r2SCAN, against HSE06's band edges predicts that P substituting for S in HgZn₃S₄ (space group Pmn2₁) has a position of the defect's donor level below E_CBM of 1.96 eV, an acceptor transition level relative to the valence band maximum of 0.66 eV and an energy separation between the deepest defect level and the nearest band edge of 0.66 eV.

hybrid DFT (HSE06) predicts that electron transport in PrSF (space group P4/nmm) has a max. power factor/τ (T = 300 K) of 3.0 ×10¹⁰ W/(m K² s), a max. power factor/τ (T = 600 K) of 8.5 ×10¹⁰ W/(m K² s) and a max. power factor/τ (T = 900 K) of 15 ×10¹⁰ W/(m K² s).

rVV10 gives C₇H₁₁NO₅ (space group P1̄) (-1% uniaxial strain parallel to [010]) a strain energy per atom of 0.045 meV/atom and a σ (uniaxial, tension positive) of -0.170 GPa.

r2SCAN+U predicts that CrGeWO6 (space group P42nm) has an EFG tensor eigenvalue V_zz for Cr of -2.25 ×10²¹ V/m², a chromium electric field gradient (EFG) asymmetry parameter of 0.34, a Cr quadrupolar coupling constant C_Q (absolute value) of 8.17 MHz, a highest nuclear quadrupole resonance frequency of chromium of 4.16 MHz, an EFG tensor eigenvalue V_zz for Ge of 2.63 ×10²¹ V/m² and a germanium electric field gradient (EFG) asymmetry parameter of 0.45.

DFT (r2SCAN) predicts that LaNiSb (space group P6₃/mmc) has an imaginary dielectric function ε_2 (interband only) at 3 eV of 11 and an imaginary dielectric function ε_2 (interband only) at 5 eV of 12.

DFT (r2SCAN) predicts that Zr₂SnO₅ (space group Pmmn) has a total magnetic moment per atom of 0.00 μ_B/atom.

r2SCAN with spin–orbit coupling predicts that CaMgO₂ (space group Pmmn) has a magnitude of the valence-band spin splitting of 0.00 meV, a spin-splitting coefficient α_VB of 0.00 eV Å, a conduction band spin-splitting energy of 0.00 meV and a spin-splitting coefficient α for conduction electrons of 0.00 eV Å.

hybrid DFT (HSE06) predicts that Fe on Ga's site next to Si on Ga's site in wurtzite GaN (space group P63mc) has a (1+/0) thermodynamic transition level above the valence band edge of 2.18 eV and a (1+/0) thermodynamic transition level below the conduction band edge of 1.01 eV.

r2SCAN+rVV10 predicts that C₁₆H₁₂N₄S₂ (space group P1̄) has a CB effective mass m_e* at 12° from the a* direction of 1.1 m0, a m_e* at 9° from b of 4.0 m0 and a m_e* (7° from c*) of 6.5 m0.

r2SCAN+rVV10 predicts that Cs₂InBTe₅ (space group P1) has a bulk modulus B of 14 GPa.

DFT (r2SCAN) gives Rh₂HfGa (space group Fm3̄m) an imaginary dielectric function ε_2 (interband only) at 0.5 eV of 5.9, an imaginary dielectric function ε_2 (interband only) at 0.75 eV of 6.9, an imaginary dielectric function ε_2 (interband only) at 1 eV of 10, an imaginary dielectric function ε_2 (interband only) at 1.25 eV of 17, an imaginary dielectric function ε_2 (interband only) at 1.5 eV of 17 and an imaginary dielectric function ε_2 (interband only) at 2 eV of 18.

r2SCAN with HSE06 band edges gives Cr on Sn's site in Ti3Sn7O20 (space group Cmmm) (site 4l at 0 0.5 0.1, in the growth that favours it most) an E_f(q = +2, E_F = E_VBM) of -1.13 eV and an E_f(q = -1, E_F = E_VBM) of 2.30 eV.

DFT (r2SCAN) predicts that CaCuSn₂ (space group Immm) has a heat of formation of -0.38 eV per atom.

r2SCAN+rVV10 shifted to the HSE06 gap gives RbK₂AsBr₆ (space group R3) an absorption threshold for vertical transitions at α = 1 μm⁻¹ of 3.99 eV, a computed absorption edge offset above E_g of 0.06 eV, an absorption threshold for vertical transitions at α = 10 μm⁻¹ of 4.04 eV, a coefficient of direct absorption for 589 nm light of 0.00 per μm and a η_max of an ideal 0.5 μm thick solar cell (direct transitions only) of 0.0 %.

DFT (r2SCAN) predicts that NaLa(SO4)2 (space group P-1) has a ΔE(VB1–VB2) of 0.06 eV.

DFT (r2SCAN) predicts that In₇Ga₂Bi₂ (space group C2/m) has an EFG tensor eigenvalue V_zz for Ga of 1.44 ×10²¹ V/m², a gallium electric field gradient (EFG) asymmetry parameter of 0.65, a Ga quadrupolar coupling constant C_Q (absolute value) of 5.94 MHz, a highest nuclear quadrupole resonance frequency of gallium of 3.17 MHz, an EFG tensor eigenvalue V_zz for Bi of 19.4 ×10²¹ V/m² and a bismuth electric field gradient (EFG) asymmetry parameter of 0.08.

DFT (r2SCAN) predicts that Nb₆VSn (space group Pm3̄) (remark: metallic, and in good metals electrons carry most of the heat) has a B/G of 2.10, a longitudinal sound velocity v_L of 5.77 km/s, a v_t of 3.11 km/s, an average sound velocity of 3.47 km/s, a characteristic Debye temperature Θ of 395 K and a minimum phonon thermal conductivity of 0.97 W/(m K).

r2SCAN+U shifted to the HSE06 gap gives La2MnGaO6 (space group P21/c) a refractive index at 589 nm at 54° to the c axis of 2.14, a refractive index along the b axis at 589 nm of 2.22 and a RI at 589 nm (vibration direction 21° from a) of 2.27.

MACE-MPA-0 (machine-learned potential) gives AuPdAgIn (space group Pmmm) (remark: without LO-TO splitting) a maximum zone-center phonon frequency (no LO-TO splitting) of 147 cm^-1.

TM gives PtCu3 (space group P4/nmm) (+2.4% biaxial strain in the (001) plane) a density of states within about 0.2 eV of the Fermi energy of 0.474 states/eV per atom.

r2SCAN+U gives NiAl₂GeO₆ (space group R3) a Ge quadrupolar coupling constant C_Q (absolute value) of 6.07 MHz and a highest nuclear quadrupole resonance frequency of germanium of 1.01 MHz.

r2SCAN+rVV10 gives Nb₃MoSe₈ (space group Pm) an average Bader volume per Nb atom of 13.7 Å3, an average Bader volume per Mo atom of 14.6 Å3 and an average Bader volume per Se atom of 25.8 Å3.

r2SCAN+rVV10 predicts that the (101) surface of MgHgCd2S4 (space group I-42m) (ending in half a plane of Hg over S, from the bulk band edges) has an E_vac − E_CBM of 5.14 eV.

DFT (r2SCAN) predicts that K (space group Fm3̄m) has a number of electrons in occupied 3p states per K atom of 6.0 and an E_F-referenced center of mass of the occupied K 3p partial DOS of -16.33 eV.

DFT (r2SCAN) gives beta-SrHfS₃ (at 300 kelvin) a phonon frequency at 50% of cumulative κ_lat (grain size 100 nm) of 53 cm^-1 and a phonon frequency at 90% of cumulative κ_lat (grain size 100 nm) of 133 cm^-1.

HSE06 with spin–orbit coupling gives holes in Sn2Sb2Te5 (space group P-3m1) a 300 K Seebeck coefficient when doped to 1e+18 carriers per cubic centimeter of 331 uV/K, a 300 K Seebeck coefficient when doped to 1e+19 carriers per cubic centimeter of 235 uV/K and a 300 K Seebeck coefficient when doped to 1e+20 carriers per cubic centimeter of 133 uV/K.

In the lab, Er (P63/mmc) shows a C33 of 85.54 GPa (hexagonal, single crystal, 298 K) and a C44 of 28.1 GPa (hcp, single crystal, 298 K). DFT (LDA) gives hcp Er a C33 of 99.8 GPa, a C44 of 28.7 GPa and a C66 of 29.7 GPa.

hybrid DFT (HSE06) gives AgCuZnSiSe₄ (space group I4̄) a density of 5.255 g cm⁻³, a mean nearest-neighbor separation of 2.383 Å, a lattice parameter a of 5.602 Å, a unit-cell edge length c of 11.70 Å and an average of the 4 shortest interatomic distances from the Se site of 2.467 Å.

DFT (r2SCAN) gives Gd₂MgRhO₆ (space group P2₁/c) a magnetic moment at the Gd site of 6.85 μ_B and a magnetic moment at the Rh site of -0.50 μ_B.

DFT (r2SCAN) gives BaCa₂LaRu (space group P4/mmm) an electron count per formula unit in the interstitial region of 0.13.

r2SCAN+U+rVV10 shifted to the HSE06 gap predicts that Mn₂PtBr₈ (space group C2/m) has a RI at 589 nm (vibration direction 27° from a) of 2.54, a refractive index along the b axis at 589 nm of 2.77 and a refractive index at 589 nm at 29° to the c axis of 3.15.

DFT (r2SCAN) gives Pt₂Sn₅ (space group R3̄m) an average Bader volume per Pt atom of 24.6 Å3 and an average Bader volume per Sn atom of 23.4 Å3.